r²SCAN+rVV10 run on L12 VNi3 (remark: other calculations of this phase find no net moment) finished: magnetic moment = 1.09 μB per formula unit
r²SCAN+rVV10 run on CaNbO2N (P4bm) finished: magnetic moment = 0.00 μB per formula unit